Computed values

With r2SCAN meta-GGA, we obtain for substitutional cadmium on the gold site (site 3 of 4) in Au4In3Sb3 (P3m1, trigonal) (Cd doping level: 8.33%) (remark: doubtful) an electronic density of states near the Fermi level (within about 0.4 eV) of 0.347 states/eV per atom.